First-principles data

r²SCAN+rVV10 gives In2TeS4 (space group I4/m, no. 87) (at T = 300 K) a cubic forces at classical thermal displacements percent of harmonic of 18, a four phonon percent of heat carrying phonons scattering of 10 and a tunnelling percent of conductivity of 3. r²SCAN+U+rVV10 gives Fe2(C2O4)(HPO4)2·2H2O (space group P-1, no. 2) (at T = 300 K) a cubic forces at classical thermal displacements percent of harmonic of 15. DFT-r2SCAN gives scheelite-type lanthanum arsenate (at T = 300 K) a cubic forces at classical thermal displacements percent of harmonic of 15, a four phonon percent of heat carrying phonons scattering of 3 and a tunnelling percent of conductivity of 4. DFT-r2SCAN predicts that La4MgSi3O13 (space group P63, no. 173) (at T = 300 K) has a cubic forces at classical thermal displacements percent of harmonic of 14, a four phonon percent of heat carrying phonons scattering of 8 and a tunnelling percent of conductivity of 34. DFT-r2SCAN gives Ag3Ga2AlSe6 (space group I-4, no. 82) (at T = 300 K) a cubic forces at classical thermal displacements percent of harmonic of 21 and a four phonon percent of heat carrying phonons scattering of 29. DFT-r2SCAN predicts that Ca2NbO3N (space group Cmc21, no. 36) (at T = 600 K) has a cubic forces at classical thermal displacements percent of harmonic of 20, a four phonon percent of heat carrying phonons scattering of 7 and a tunnelling percent of conductivity of 16. DFT-r2SCAN predicts that FeZr2S4 (space group Cm) (at 600 K) has a cubic forces at classical thermal displacements percent of harmonic of 25, a four phonon percent of heat carrying phonons scattering of 7 and a tunnelling percent of conductivity of 2. DFT-r2SCAN predicts that 3R-copper scandium oxide (at T = 600 K) has a cubic forces at classical thermal displacements percent of harmonic of 27, a four phonon percent of heat carrying phonons scattering of 26 and a tunnelling percent of conductivity of 3. DFT-r2SCAN predicts that ZrOSe (space group P213, no. 198) (at T = 300 K) has a cubic forces at classical thermal displacements percent of harmonic of 14, a four phonon percent of heat carrying phonons scattering of 3 and a tunnelling percent of conductivity of 2. DFT-r2SCAN gives β-Y2NCl3 (space group C2/m, no. 12) (at T = 600 K) a cubic forces at classical thermal displacements percent of harmonic of 23, a four phonon percent of heat carrying phonons scattering of 11 and a tunnelling percent of conductivity of 12. DFT-r2SCAN predicts that Li2GaAlSe4 (space group I-4) (at 600 K) has a cubic forces at classical thermal displacements percent of harmonic of 28, a four phonon percent of heat carrying phonons scattering of 22 and a tunnelling percent of conductivity of 3. DFT-r2SCAN predicts that CsPbPO4 (space group Pnma) (at 300 K) has a cubic forces at classical thermal displacements percent of harmonic of 15. r²SCAN+rVV10 predicts that Ba2HI2F (space group P-4m2, no. 115) (at T = 300 K) has a cubic forces at classical thermal displacements percent of harmonic of 20, a four phonon percent of heat carrying phonons scattering of 19 and a tunnelling percent of conductivity of 4. r²SCAN+rVV10 predicts that K3ScP2 (space group Ibam, no. 72) (at T = 600 K) has a cubic forces at classical thermal displacements percent of harmonic of 30, a four phonon percent of heat carrying phonons scattering of 21 and a tunnelling percent of conductivity of 31. DFT-r2SCAN gives Sr3P3N7 (space group P2/c) (at 300 K) a cubic forces at classical thermal displacements percent of harmonic of 12, a four phonon percent of heat carrying phonons scattering of 7 and a tunnelling percent of conductivity of 6. DFT-r2SCAN predicts that pyrochlore Dy2Tc2O7 (at T = 300 K) has a cubic forces at classical thermal displacements percent of harmonic of 14, a four phonon percent of heat carrying phonons scattering of 14 and a tunnelling percent of conductivity of 15. DFT-r2SCAN predicts that TiW7 (space group Im-3m, no. 229) (at T = 600 K) has a cubic forces at classical thermal displacements percent of harmonic of 10 and a four phonon percent of heat carrying phonons scattering of 10. DFT-r2SCAN predicts that YCuF5 (space group C2/c, no. 15) (at T = 300 K) has a cubic forces at classical thermal displacements percent of harmonic of 20, a four phonon percent of heat carrying phonons scattering of 24 and a tunnelling percent of conductivity of 25. r²SCAN+rVV10 gives Ba2OTe (space group P4/nmm, no. 129) (at T = 300 K) a cubic forces at classical thermal displacements percent of harmonic of 19, a four phonon percent of heat carrying phonons scattering of 16 and a tunnelling percent of conductivity of 4. DFT-r2SCAN predicts that Ba3Ga2N4 (space group Pnna, no. 52) (at T = 300 K) has a cubic forces at classical thermal displacements percent of harmonic of 18, a four phonon percent of heat carrying phonons scattering of 7 and a tunnelling percent of conductivity of 19. r²SCAN+U gives nickel stannate (space group R3c, no. 161) (at T = 600 K) a cubic forces at classical thermal displacements percent of harmonic of 21, a four phonon percent of heat carrying phonons scattering of 5 and a tunnelling percent of conductivity of 5. r²SCAN+rVV10 predicts that SiTe (space group Cmc21) (at 600 K) has a cubic forces at classical thermal displacements percent of harmonic of 23, a four phonon percent of heat carrying phonons scattering of 18 and a tunnelling percent of conductivity of 1. DFT-r2SCAN gives Sr2CuO2Br (space group R-3m) (at 300 K) a cubic forces at classical thermal displacements percent of harmonic of 21, a four phonon percent of heat carrying phonons scattering of 16 and a tunnelling percent of conductivity of 2.